Calculated properties

With PET-OMAD-S (machine-learned potential), we obtain for Hf3Si3N8 [P-6] a unit cell volume (Z = 1) of 187.5 Å³.
Calculations on CrPd2Ni3P3 [Amm2] with rMS-RPBEl yield a cell volume V of 217.0 Å³, a number of atoms in the cell of 18 and a volume per atom of 12.05 Å³.
Calculations on cubic CaYIr₄ [F-43m, No. 216] with r²SCAN yield a conventional cell volume (24 atoms) of 427.2 Å³.
With HSE, we obtain for monoclinic Ni₄In₂SnSb [Pm, No. 6] a conventional cell volume (Z = 1) of 128.1 Å³ and a volume per atom of 16.01 Å³.
Calculations on chalcopyrite-type ZnSnSb₂ with SevenNet-0 (machine-learned potential) yield a unit cell volume of 522.2 Å³ and a number of formula units Z of 4.
With SevenNet-0 (machine-learned potential), we obtain for YVCoAg [Amm2] a volume of the unit cell of 151.3 Å³ and a number of atoms in the cell of 8.
Calculations on Zr4BN3 [P63/mmc] with r²SCAN yield a unit cell volume (16 atoms) of 206.2 Å³.
With r²SCAN, we obtain for rhombohedral Sr₂Ni₁₆Al [R3m, No. 160] a cell volume V (hexagonal axes) of 737.6 Å³, a number of atoms in the cell of 57 and a volume per atom of 12.94 Å³.
With GGA-PBEsol, we obtain for MnP-type NiSi [Pnma, No. 62] a unit cell volume (Z = 4) of 94.46 Å³.
Calculations on tetragonal Ni₃Pd₅ [P4/mmm, No. 123] with r²SCAN yield a unit cell volume (8 atoms) of 107.6 Å³.
Calculations on monoclinic HgSnS₃ [P2₁/m, No. 11] with HSE06+D3 yield a cell volume of 227.2 Å³ and a number of atoms in the cell of 10.
Calculations on hexagonal LaTaSi₃ [P6₃/mmc, No. 194] with LDA yield a volume of the conventional unit cell (Z = 2) of 186.3 Å³.
Calculations on tetragonal LiCuO [I4/mmm, No. 139] with r²SCAN yield a cell volume V (24 atoms) of 270.0 Å³ and a volume per atom of 11.25 Å³.
With LDA, we obtain for tetragonal Ti₂CuAl [P4/mmm, No. 123] a cell volume V of 56.73 Å³ and a number of atoms in the cell of 4.
Calculations on C2N2O3 [Pnma] with HSE06+D3(BJ) yield a volume of the conventional unit cell of 414.1 Å³, a number of atoms in the cell of 28 and a volume per atom of 14.79 Å³.
With HSE, we obtain for GaBAsSb [I212121] a volume of the unit cell (Z = 4) of 322.5 Å³.
Calculations on orthorhombic TaAl₂ [Pnma, No. 62] with HSE yield a cell volume of 192.5 Å³ and a number of atoms in the cell of 12.
With vdW-DF2, we obtain for chalcopyrite ZnGeP₂ [I-42d, No. 122] a unit cell volume of 354.4 Å³ and a number of formula units Z of 4.
Calculations on orthorhombic KSrNbWO₆ [Pmmm, No. 47] with optB86b-vdW yield a volume of the unit cell of 127.0 Å³ and a number of formula units Z of 1.
Calculations on orthorhombic Ge₂As₂O [Cmc2₁, No. 36] with HSE yield a unit cell volume of 439.8 Å³ and a number of atoms in the cell of 20.
Calculations on orthorhombic-I ZrO₂ [Pbca, No. 61] with r2SCAN+rVV10 yield a cell volume (Z = 8) of 269.3 Å³.
With PBE+U, we obtain for orthorhombic Cu₂MnInF₇ [Imma, No. 74] a volume of the unit cell of 639.8 Å³ and a number of atoms in the cell of 44.
Calculations on hexagonal CaCo₁₂O₁₉ [P6₃/mmc, No. 194] with r2SCAN+U yield a unit cell volume (Z = 2) of 593.9 Å³.
Calculations on orthorhombic GeSe with r²SCAN yield a unit cell volume of 198.2 Å³ and a number of formula units Z of 4.
With GGA-PBEsol, we obtain for tetragonal Rb₂PoCl₆ [I4/m, No. 87] a unit cell volume of 554.3 Å³, a number of formula units Z of 2 and a volume per atom of 30.80 Å³.
Calculations on tetragonal ZrWC [P4₂/mcm, No. 132] with PET-MAD-S 1.6 (machine-learned potential) yield a cell volume of 160.5 Å³, a number of atoms in the cell of 12 and a volume per atom of 13.38 Å³.
With r²SCAN, we obtain for cubic Ni₃PtN [Pm-3m, No. 221] a cell volume V (Z = 1) of 53.34 Å³ and a volume per atom of 10.67 Å³.
Calculations on tetragonal VHf₂NbO₈ [I-4, No. 82] with PET-OMat-S (machine-learned potential) yield a unit cell volume of 264.3 Å³ and a number of atoms in the cell of 24.
Calculations on tetragonal TlPaF₆ [P4₂/m, No. 84] with r²SCAN yield a unit cell volume of 285.8 Å³ and a number of atoms in the cell of 16.
Calculations on hexagonal W₃MoTe₆Se₂ [P-6m2, No. 187] with r2SCAN+rVV10 yield a volume of the unit cell of 292.0 Å³ and a number of formula units Z of 1.
Calculations on LiCoO2 [Fd-3m] with r2SCAN+U yield a unit cell volume (Z = 16) of 506.9 Å³.
Calculations on Ba2GeSiN4 [I-4] with optB88-vdW yield a volume of the conventional unit cell (16 atoms) of 249.3 Å³.